Simulation summary

We ran r2SCAN+U on SrMoSbO$_{6}$ (P$\bar{3}$1c, #163) (at 600 K) and found that its frequency at 50% cumulative lattice thermal conductivity is 57 cm^-1 and its frequency at 90% cumulative lattice thermal conductivity is 218 cm^-1.
When MnCo$_{2}$Ga$_{3}$ (P4/mmm, #123) is calculated with BEEF-vdW, the N(E) within ~0.2 eV of E$_{F}$ is 0.425 states/eV per atom, the spin polarisation of the electronic states near the Fermi level is -6.57 % and the maximum atom-resolved spin moment is 2.376 Bohr magnetons.
We ran DFT (r2SCAN) on Ge$_{12}$Si$_{5}$ (Fd$\bar{3}$m, #227) (no spin) and found that its E$_{f}$ is 0.06 eV/atom.
We ran DFT (r2SCAN) on CoNi$_{2}$Cu$_{2}$ (P$\bar{3}$m1, #164) and found that its EFG V$_{zz}$ (Co) is 2.83 ×10²¹ V/m², its cobalt electric field gradient (EFG) asymmetry parameter is 0.00, its magnitude of the Co quadrupole coupling constant is 28.8 MHz, its highest Co NQR frequency is 6.16 MHz, its EFG V$_{zz}$ (Ni) is -0.20 ×10²¹ V/m² and its nickel electric field gradient (EFG) asymmetry parameter is 0.00.
We ran r2SCAN+rVV10 on Ag$_{2}$HgSnSe$_{2}$S$_{2}$ (C2, #5) and found that its electron occupation of the 5p subshell per tin atom is 2.0, its electron occupation of the 4p subshell per selenium atom is 4.7, its occupied Se 4p band centre relative to the VBM is -2.83 eV, its electron occupation of the 3p subshell per sulfur atom is 4.8 and its occupied S 3p band centre relative to the VBM is -3.19 eV.
When Na$_{3}$Pa$_{2}$NbN$_{6}$ (C2/m, #12) is calculated with r2SCAN with spin–orbit coupling, the valence-band spin splitting is 0.00 meV, the α (VB spin splitting) is 0.00 eV Å, the SOC-induced conduction-band spin splitting is 0.00 meV and the spin-splitting parameter α of the conduction band is 0.00 eV Å.
We ran hybrid DFT (HSE06) on CuMgSbSe$_{3}$ (P2$_{1}$/m, #11) and found that its calculated energy band gap is 0.00 eV.
We ran DFT (r2SCAN) on NaPrFeH$_{6}$ (P3m1, #156) and found that its cell volume per atom is 9.3 Å³/atom.
When crystalline Zr3WN4 on amorphous HfSiO4 with 2 O/nm² between them is calculated with r2SCAN with HSE06 band edges (remark: a learned potential made the glass; doubtful), the p-type Schottky barrier is 4.462 eV.
When LaPdAuZn (R3m, #160) is calculated with DFT (r2SCAN), the reflection dip wavelength λ$_{dip}$ is 500 nm and the reflectivity at the dip is 41 %.
When amorphous Ta66Bi14La12Zr8 oxide is calculated with r2SCAN+rVV10 (remark: a learned potential made the glass), the density is 7.60 g/cm^3.
When U3Au3Sn4 (I-43d) is calculated with DFT (r2SCAN), the largest site-resolved magnetic moment is 2.52 Bohr magnetons, the magnetic polarization J is 0.00 T, the absolute DOS spin polarization at E$_{F}$ is 0.00 % and the E(lowest non-FM order) − E(FM) is -51 meV per magnetic atom.
When electrons in Sb2Te2S (R-3m) is calculated with HSE06 with spin–orbit coupling, the thermoelectric power (TEP) at 300 K with doping of 1e+18 per cubic centimetre is -171 μV K⁻¹, the thermoelectric power (TEP) at 300 K with doping of 1e+19 per cubic centimetre is -78 μV K⁻¹ and the thermoelectric power (TEP) at 300 K with doping of 1e+20 per cubic centimetre is -45 μV K⁻¹.
We ran hybrid DFT (HSE06) on K$_{2}$NiF$_{2}$Br$_{2}$ (C2/m, #12) and found that its lowest zone-centre optic mode frequency (negative when imaginary) is 66.92 cm^-1.
We ran r2SCAN+rVV10 on a CdF$_{2}$(111)/MgGeO$_{3}$(11$\bar{1}$) junction and found that its work of interfacial separation is 1.08 J/m^2, its minimum distance across the interface d$_{min}$ is 1.96 Å and its interface dipole Δ is -0.356 eV.
When Tl$_{2}$Ba$_{2}$AgO$_{6}$ (C2/m, #12) is calculated with DFT (r2SCAN), the fraction of daylight transmitted by a 10-nm-thick film is 82 %, the bandwidth of hyperbolic dispersion is 0.76 eV and the average interband ε₂ between 800 and 2500 nm is 1.8.
We ran DFT-PBEsol on In$_{3}$BP$_{4}$ (R$\bar{3}$m, #166) (at 6 GPa) and found that its cell volume per atom is 16.6 Å³/atom.
When Ca6Pb2NH (Fm-3m) is calculated with DFT (r2SCAN), the average Ca Bader charge is 1.33 e, the average Pb Bader charge is -2.53 e, the average N Bader charge is -2.04 e and the average H Bader charge is -0.86 e.
We ran r2SCAN shifted to the HSE06 gap on SnB12H12 (C2/c) and found that its n(0) is 1.98, its high-frequency dielectric constant is 3.93, its real part of the complex refractive index at 589 nm is 2.04, its birefringence in the long-wavelength limit is 0.067, its birefringence at a wavelength of 589 nm is 0.074 and its V-number is 22.
When the Ba$_{2}$CaRuO$_{6}$(111) surface (Fm$\bar{3}$m, #225) (outermost layer half a plane of Ca, subsurface Ba) is calculated with DFT (r2SCAN), the displacement of surface calcium atoms away from the middle of the slab is -0.18 Å.
We ran DFT (r2SCAN) on MgPd$_{4}$PtSb (P4/mmm, #123) and found that its average Mg Bader charge is 1.63 e, its average Pd Bader charge is -0.36 e, its average Pt Bader charge is -0.85 e and its average Sb Bader charge is 0.64 e.
We ran r2SCAN+rVV10 on RbMgAuSe$_{2}$ (Cmme, #67) and found that its m$_{e}$* is 0.36 m_e.
We ran DFT (r2SCAN) on PbBiNpO$_{6}$ (P4$_{2}$nm, #102) and found that its E$_{hull}$ is 85 meV per atom, its crystal binding energy relative to isolated atoms is 4.92 eV/atom, its density is 7.98 g/cm^3 and its DFT+SOC formation energy is -1.927 eV/atom.
We ran PBEsol+DMFT at 600 K with a fixed double counting on YMgPd (P$\bar{6}$2m, #189) and found that its magnetic-ion PDOS normalized to the total DOS at the poorer DMFT gap edge (0 when the gap is absent or determined by a wide band) is 0.00 %.